First-principles data

With PBEsol+DMFT, we obtain for tetragonal ZrV2Mn (P4/mmm, No. 123) an electronic heat capacity coefficient γ of 12.300 mJ/(mol K²).
Calculations on tetragonal HfFeRh4Zn2 (P4/mmm, No. 123) with r2SCAN meta-GGA yield an energy above hull of 0.0 meV/atom, a cohesive energy of 5.12 eV/atom, a states at Fermi level of 0.17 per eV per atom, an unenhanced Sommerfeld coefficient of 3.12 mJ/(mol K²), a density of 11.38 g/cm³ and a formation energy with spin-orbit coupling of -0.656 eV/atom.
With r2SCAN meta-GGA, we obtain for orthorhombic Ti4Sb2N (Pbam, No. 55) an energy above hull of 80 meV/atom, a cohesive energy of 4.98 eV/atom, a states at Fermi level of 0.63 per eV per atom, an unenhanced Sommerfeld coefficient of 10.50 mJ/(mol K²), a density of 6.31 g/cm³ and a formation energy with spin-orbit coupling of -0.890 eV/atom.
Calculations on Hf4NbC5 (R-3m) with r2SCAN meta-GGA yield an energy above hull of 7 meV/atom, a cohesive energy of 8.00 eV/atom, a states at Fermi level of 0.21 per eV per atom, an unenhanced Sommerfeld coefficient of 5.0 mJ/(mol K²), a density of 11.78 g/cm³ and a formation energy with spin-orbit coupling of -1.005 eV/atom.
Experimentally, K2PtCl4 (P4/mmm) has a heat capacity of 180.3 J/(mol K) (298 K). With PET-OMAD-S (machine-learned potential), we obtain for K2PtCl4 (P4/mmm) a lowest optical phonon at the zone centre (negative if imaginary) of 82.12 cm⁻¹, a mean linear thermal expansion coefficient at 300 K of 43.44 10⁻⁶/K, a thermal expansion coefficient across the c axis at 300 K of 26.80 10⁻⁶/K, a thermal expansion coefficient along the c axis at 300 K of 76.72 10⁻⁶/K, a mean Grüneisen parameter at 300 K of 1.290 and a heat capacity at constant pressure at 300 K of 173.60 J/(mol K).
With r2SCAN meta-GGA, we obtain for trigonal Ba3YbNb2O9 (P-3m1, No. 164) an energy above hull of 0.0 meV/atom, a cohesive energy of 6.37 eV/atom, a states at Fermi level of 0.41 per eV per atom, an unenhanced Sommerfeld coefficient of 14.5 mJ/(mol K²), a density of 6.91 g/cm³ and a formation energy with spin-orbit coupling of -3.267 eV/atom.
Calculations on monoclinic Rb2Pa2USe6 (C2/m, No. 12) with r²SCAN+rVV10 yield an energy above hull of 36 meV/atom, a cohesive energy of 5.01 eV/atom, a states at Fermi level of 0.23 per eV per atom, an unenhanced Sommerfeld coefficient of 6.1 mJ/(mol K²), a density of 5.97 g/cm³ and a formation energy with spin-orbit coupling of -1.577 eV/atom.
With r2SCAN meta-GGA, we obtain for tetragonal Ni5GeB (P4/mmm, No. 123) an energy above hull of 41 meV/atom, a cohesive energy of 4.98 eV/atom, a states at Fermi level of 0.72 per eV per atom, an unenhanced Sommerfeld coefficient of 11.97 mJ/(mol K²) and a density of 8.69 g/cm³.
When InCl (P213) is measured, the standard entropy is 100 J/(mol K) (298 K). Calculations on InCl (I-42m) with r²SCAN+rVV10, harmonic yield a ratio of the lowest phonon gap's upper edge to its lower (1 if there is no gap) by r2SCAN of 1, a zero-point energy by r2SCAN of 16.0 meV per atom and a vibrational entropy at 298 K by r2SCAN of 103.2 J/(mol K).
With r2SCAN meta-GGA, we obtain for rhombohedral Y2AuZn16 (R3m, No. 160) an energy above hull of 0.0 meV/atom, a cohesive energy of 2.16 eV/atom, a states at Fermi level of 0.26 per eV per atom, an unenhanced Sommerfeld coefficient of 11.6 mJ/(mol K²), a density of 7.95 g/cm³ and a formation energy with spin-orbit coupling of -0.309 eV/atom.
With PBEsol+DMFT, we obtain for cubic Rh3Co (Pm-3m, No. 221) (+1.5% uniaxial strain parallel to [110]) an electronic heat capacity coefficient γ of 26.472 mJ/(mol K²).
Calculations on rhombohedral Sc4Pd2CuAl (R-3m, No. 166) with r2SCAN meta-GGA yield an energy above hull of 26 meV/atom, a cohesive energy of 4.61 eV/atom, a states at Fermi level of 0.55 per eV per atom, an unenhanced Sommerfeld coefficient of 10.32 mJ/(mol K²) and a density of 5.54 g/cm³.